PET-MAD-S 1.6 (machine-learned potential) gives rhombohedral Pb4SnS4Se in No. 166 (-1% isotropic strain within the (0001) plane) a lowest optical phonon frequency at Γ (imaginary shown as negative) of 23.47 cm⁻¹.